Calculated properties

When MgPb3S4 (Pm-3m) is calculated with DFT-PBEsol (remark: doubtful: the cell and its end members may not have kept one structure), the ΔE_mix vs. Fm-3m PbS and Fm-3m MgS is 107.1 meV atom⁻¹.